DFT results

Task: estimate the r2SCAN+rVV10 with HSE06 band edges result for a missing S atom (v(S)) in ordered CuAlTe1.5S0.5 [C2].
Answer: emission width at 300 K (hole capture at charge -1) 0.22 eV

Q: What does r2SCAN with HSE06 band edges give for Te-site N (N(Te)) in ordered CuAlTe0.5S1.5 [C2] (remark: further charges may be stable)?
A: The emission width at 300 K (electron capture at charge 0) is 0.24 eV.

Q: What does r2SCAN with HSE06 band edges give for Cl on O's site in Zr3GeO8 [I-42m] (site 8i at 0.21 0.21 0.41) (remark: further charges may be stable)?
A: The emission width at 300 K (hole capture at charge 0) is 0.57 eV.

Task: estimate the r2SCAN+rVV10 with HSE06 band edges result for a H interstitial (H(i)) in LiNbCl6 (lithium hexachloroniobate) [R-3] (remark: further charges may be stable; The perfect crystal gains by a distortion that a defect or a carrier set off in another calculation, so it is probably unstable at 0 K, and these numbers are for the undistorted form).
Answer: emission width at 300 K (hole capture at charge 0) 0.47 eV

Task: estimate the r2SCAN with HSE06 band edges result for a missing vanadium atom (Va(V)) in brannerite-type zinc metavanadate (remark: further charges may be stable).
Answer: emission width at 300 K (hole capture at charge -5) 0.44 eV

Task: estimate the r2SCAN with HSE06 band edges result for a missing O atom (v(O)) in Cs3LiTi7O16 [P1] (site 1a: 0.15 0.44 0.23) (remark: further charges may be stable).
Answer: emission width at 300 K (hole capture at charge +1) 0.72 eV

Q: What does r2SCAN with HSE06 band edges give for a missing S atom (v(S)) in tetragonal silicon(IV) sulfide [I-42d]?
A: The emission width at 300 K (hole capture at charge -1) is 0.49 eV.

Task: estimate the r2SCAN with HSE06 band edges result for Al-site Be (Be(Al)) in θ-aluminum(III) oxide [C2/m] (4i site at (0.09, 0, 0.3)) (remark: further charges may be stable).
Answer: emission width at 300 K (electron capture at charge 0) 0.84 eV

Task: estimate the r2SCAN+rVV10 with HSE06 band edges result for La-site Eu (Eu(La)) in LaSbS2Br2 [P21/c] (4e (0.38, 0.62, 0.26)).
Answer: emission width at 300 K (electron capture at charge 0) 0.27 eV

Task: estimate the r2SCAN+rVV10 with HSE06 band edges result for As-site Ni (Ni(As)) in SbAs3Se6 [P21/m] (2e (0.59, 0.25, 0.63)).
Answer: emission width at 300 K (hole capture at charge -3) 0.31 eV

Q: What does r2SCAN with HSE06 band edges give for an Al-on-N antisite defect (Al(N)) in Ca3AlN3 [P21/c] (4e (0.34, 0.07, 0.68))?
A: The emission width at 300 K (electron capture at charge +4) is 0.49 eV.

Task: estimate the DD-RSH-CAM result for a missing O atom (v(O)) in N-diniobium pentoxide (4i site at (0.3, 0, 0.78)) (remark: further charges may be stable; By its imaginary polar vibration the perfect crystal would distort at 0 K, and these numbers are for the undistorted form).
Answer: emission width at 300 K (hole capture at charge +1) 0.78 eV

Q: What does r2SCAN with HSE06 band edges give for a missing O atom (v(O)) in YOF (yttrium oxide fluoride) [P21/c] (remark: further charges may be stable)?
A: The emission width at 300 K (electron capture at charge +2) is 0.70 eV.

Q: What does r2SCAN with HSE06 band edges give for a Pb-on-Na antisite defect (Pb(Na)) in Na4PbO4 (sodium orthoplumbate) [P-1] (2i site at (0.24, 0.98, 0.57)) (remark: further charges may be stable)?
A: The emission width at 300 K (electron capture at charge +2) is 0.50 eV.

Task: estimate the r2SCAN with HSE06 band edges result for Ge-site Sb (Sb(Ge)) in HfGe2O6 [C2/c].
Answer: emission width at 300 K (hole capture at charge -1) 0.74 eV

Task: estimate the DD-RSH-CAM result for a missing N atom (v(N)) in YAl3N4 [Cm] (site 2a: 0.57 0 0.27) (remark: further charges may be stable).
Answer: emission width at 300 K (electron capture at charge +2) 0.55 eV